We ran r2SCAN on Mn2FeAl (Pmm2) and found that its net magnetic moment is 0.00 μB per formula unit.

We ran PBEsol on W2CrS6O3 (Cmmm) (remark: another spin order may be lower) and found that its net magnetic moment is 2.46 μB per formula unit.

We ran PBEsol on distorted inverse spinel lithium copper vanadate (remark: in its own antiferromagnetic order) and found that its net magnetic moment is 0.00 μB per formula unit.

We ran PBE on La5Si3 (I4/mcm) and found that its net magnetic moment is 0.00 μB per formula unit.

When NaCdF3 (Pnma) is calculated with r2SCAN, the net magnetic moment is 0.00 μB per formula unit.

We ran r2SCAN on In3GeO6 (Cmc21) and found that its net magnetic moment is 0.00 μB per formula unit.

When Ac3Mn2PuN6 (C2/m) is calculated with r2SCAN, the net magnetic moment is 0.00 μB per formula unit.

We ran r2SCAN on Sr6Ga2N (Fm-3m) and found that its net magnetic moment is 2.53 μB per formula unit.

We ran PBE+U on Cd3CoMn8O16 (C222) (remark: another spin order may be lower) and found that its net magnetic moment is 3.00 μB per formula unit.

We ran PBEsol on CoCu2 (I4/mmm) (remark: another spin order may be lower) and found that its net magnetic moment is 1.59 μB per formula unit.

We ran r2SCAN on Zn2PO4 (P-1) and found that its net magnetic moment is 0.00 μB per formula unit.

When SrFeOsO6 (P312) is calculated with PBEsol+SOC (remark: doubtful), the net magnetic moment is 0.22 μB per formula unit.

We ran r2SCAN on RuGaO3 (R-3) (remark: another spin order may be lower) and found that its net magnetic moment is 1.0 μB per formula unit.

When CuAs2O6 (C2/c) is calculated with r2SCAN+U, the net magnetic moment is 0.00 μB per formula unit.

When BCAO (R-3) is calculated with r2SCAN+U (remark: the magnetic order is undecided), the net magnetic moment is 6.00 μB per formula unit.

When La3BiO6 (Ia-3) is calculated with r2SCAN, the net magnetic moment is 0.00 μB per formula unit.

We ran PBE on CrSe2 (P-3m1) and found that its net magnetic moment is 2.21 μB per formula unit.

When CaV7O12 (Im-3) is calculated with r2SCAN (remark: another spin order may be lower), the net magnetic moment is 13.0 μB per formula unit.

We ran HSE06+D3 on Nb3SBr7 (P3m1) and found that its net magnetic moment is 0.00 μB per formula unit.

When Fe2CoB (Pnma) is calculated with PBE, the net magnetic moment is 5.19 μB per formula unit.

When MgCuZn2O4 (Pm) is calculated with RPBE (remark: another spin order may be lower), the net magnetic moment is 0.96 μB per formula unit.

We ran r2SCAN on Ca2Cu2O5 (Cmcm) and found that its net magnetic moment is 0.00 μB per formula unit.

We ran r2SCAN on nitratine (sodium nitrate) (R-3c) and found that its net magnetic moment is 0.00 μB per formula unit.

When FeB-type LaSi (Pnma) is calculated with LAK (remark: in its own antiferromagnetic order), the net magnetic moment is 0.00 μB per formula unit.

When CsCrS2O8 (P-3) is calculated with WC, the net magnetic moment is 3.0 μB per formula unit.

When Si2CO2 (P1) is calculated with r2SCAN+rVV10, the net magnetic moment is 0.00 μB per formula unit.

When Cs2BiF5 (I4mm) is calculated with r2SCAN, the net magnetic moment is 0.00 μB per formula unit.

When LiSrCuF6 (P312) is calculated with LDA, the net magnetic moment is 2.00 μB per formula unit.

When SbSe3 (R-3) is calculated with r2SCAN+rVV10, the net magnetic moment is 0.00 μB per formula unit.

When NiPt (P3m1) is calculated with HSE06 (remark: other calculations of this phase find no net moment), the net magnetic moment is 1.36 μB per formula unit.

We ran PBEsol on TaFe2Be3 (P6/mmm) and found that its net magnetic moment is 0.00 μB per formula unit.

When Sn3As4 (I-42m) is calculated with r2SCAN+rVV10, the net magnetic moment is 0.00 μB per formula unit.